Calculated properties

When Fe4NiRh5 [#123] is calculated with r2SCAN, the mean Bader basin volume (Fe) is 10.2 Å³, the mean Bader basin volume (Ni) is 10.8 Å³ and the mean Bader basin volume (Rh) is 16.2 Å³.
We ran r2SCAN on Hf4IrPd3 [Pm] and found that its mean Bader basin volume (Hf) is 14.0 Å³, its mean Bader basin volume (Ir) is 25.1 Å³ and its mean Bader basin volume (Pd) is 21.9 Å³.
When Dy4Co3Ga16 [#123] is calculated with r2SCAN, the mean Bader basin volume (Dy) is 16.1 Å³, the mean Bader basin volume (Co) is 14.2 Å³ and the mean Bader basin volume (Ga) is 17.7 Å³.
We ran r2SCAN on La2AgIn [#123] and found that its mean Bader basin volume (La) is 25.8 Å³, its mean Bader basin volume (Ag) is 30.6 Å³ and its mean Bader basin volume (In) is 35.2 Å³.
We ran r2SCAN on ScHfZr2 [#160] and found that its mean Bader basin volume (Sc) is 16.5 Å³, its mean Bader basin volume (Hf) is 23.1 Å³ and its mean Bader basin volume (Zr) is 26.7 Å³.
We ran r2SCAN on HfNiRhAl [F-43m] and found that its mean Bader basin volume (Hf) is 12.4 Å³, its mean Bader basin volume (Ni) is 15.6 Å³, its mean Bader basin volume (Rh) is 22.6 Å³ and its mean Bader basin volume (Al) is 8.2 Å³.
When NbCrP [#189] is calculated with r2SCAN, the mean Bader basin volume (Nb) is 13.6 Å³, the mean Bader basin volume (Cr) is 10.6 Å³ and the mean Bader basin volume (P) is 16.7 Å³.
When TiNiAl [#189] is calculated with r2SCAN, the mean Bader basin volume (Ti) is 10.5 Å³, the mean Bader basin volume (Ni) is 22.3 Å³ and the mean Bader basin volume (Al) is 8.8 Å³.
We ran r2SCAN on Sc4Sb3 [#12] and found that its mean Bader basin volume (Sc) is 13.6 Å³ and its mean Bader basin volume (Sb) is 40.2 Å³.
We ran r2SCAN on Y6Ge2AsS3 [#12] and found that its mean Bader basin volume (Y) is 15.7 Å³, its mean Bader basin volume (Ge) is 33.3 Å³, its mean Bader basin volume (As) is 32.5 Å³ and its mean Bader basin volume (S) is 29.3 Å³.
We ran r2SCAN on YNi2Sn3 [I4/mmm] and found that its mean Bader basin volume (Y) is 16.7 Å³, its mean Bader basin volume (Ni) is 16.6 Å³ and its mean Bader basin volume (Sn) is 24.4 Å³.
We ran r2SCAN on half-Heusler MgPdSb and found that its mean Bader basin volume (Mg) is 6.3 Å³, its mean Bader basin volume (Pd) is 25.6 Å³ and its mean Bader basin volume (Sb) is 30.4 Å³.
When Ti3Ni2Pt [#10] is calculated with r2SCAN, the mean Bader basin volume (Ti) is 10.1 Å³, the mean Bader basin volume (Ni) is 16.2 Å³ and the mean Bader basin volume (Pt) is 21.5 Å³.
We ran r2SCAN on Ni2RhS4 [Imma] and found that its mean Bader basin volume (Ni) is 11.0 Å³, its mean Bader basin volume (Rh) is 13.3 Å³ and its mean Bader basin volume (S) is 18.3 Å³.
When Al6(BO3)5F3 [#176] is calculated with r2SCAN, the mean Bader basin volume (Al) is 3.2 Å³, the mean Bader basin volume (B) is 1.5 Å³, the mean Bader basin volume (O) is 13.2 Å³ and the mean Bader basin volume (F) is 11.7 Å³.
We ran r2SCAN+rVV10 on C5H9N3O [#14] and found that its mean Bader basin volume (C) is 8.7 Å³, its mean Bader basin volume (H) is 4.9 Å³, its mean Bader basin volume (O) is 16.3 Å³ and its mean Bader basin volume (N) is 13.1 Å³.
When K3Na3CaI8 [#166] is calculated with r2SCAN+rVV10, the mean Bader basin volume (K) is 22.5 Å³, the mean Bader basin volume (Na) is 10.4 Å³, the mean Bader basin volume (Ca) is 14.8 Å³ and the mean Bader basin volume (I) is 57.7 Å³.
When LaMn4O(BO3)3 [#8] is calculated with r2SCAN+U, the mean Bader basin volume (La) is 17.8 Å³, the mean Bader basin volume (Mn) is 10.5 Å³, the mean Bader basin volume (B) is 1.6 Å³ and the mean Bader basin volume (O) is 14.1 Å³.
When La2RhPd3Sn4 [#115] is calculated with r2SCAN, the mean Bader basin volume (La) is 23.3 Å³, the mean Bader basin volume (Rh) is 22.3 Å³, the mean Bader basin volume (Pd) is 22.6 Å³ and the mean Bader basin volume (Sn) is 22.2 Å³.
We ran r2SCAN+rVV10 on KAcSnSe3 [P21/m] and found that its mean Bader basin volume (K) is 22.9 Å³, its mean Bader basin volume (Ac) is 26.2 Å³, its mean Bader basin volume (Sn) is 26.5 Å³ and its mean Bader basin volume (Se) is 41.9 Å³.
We ran r2SCAN+rVV10 on NaInBr3 [#146] and found that its mean Bader basin volume (Na) is 9.7 Å³, its mean Bader basin volume (In) is 23.1 Å³ and its mean Bader basin volume (Br) is 40.5 Å³.
When TlCdZrF7 [Cmcm] is calculated with r2SCAN, the mean Bader basin volume (Tl) is 31.0 Å³, the mean Bader basin volume (Cd) is 13.6 Å³, the mean Bader basin volume (Zr) is 9.5 Å³ and the mean Bader basin volume (F) is 15.0 Å³.
We ran r2SCAN on Cr2PtN [#59] and found that its mean Bader basin volume (Cr) is 9.3 Å³, its mean Bader basin volume (Pt) is 19.0 Å³ and its mean Bader basin volume (N) is 9.3 Å³.
We ran r2SCAN+rVV10 on Rb2Na2ZrTe4 [#21] and found that its mean Bader basin volume (Rb) is 34.1 Å³, its mean Bader basin volume (Na) is 10.4 Å³, its mean Bader basin volume (Zr) is 18.2 Å³ and its mean Bader basin volume (Te) is 63.3 Å³.